Calculated properties

[r2SCAN meta-GGA] Cr5Rh6Ge (Immm, no. 71): nearest neighbours (Rh–Ge) = 2.52 Å, nearest neighbours (Cr–Rh) = 2.55 Å, nearest neighbours (Cr–Cr) = 2.68 Å
[r²SCAN+rVV10 shifted to the HSE06 gap] Cs2CdI3Br (Immm, no. 71): refractive index at long wavelengths = 1.91, electronic permittivity = 3.65, refractive index at 589 nm = 1.99, birefringence at long wavelengths = 0.051, birefringence at 589 nm = 0.071, Abbe number = 13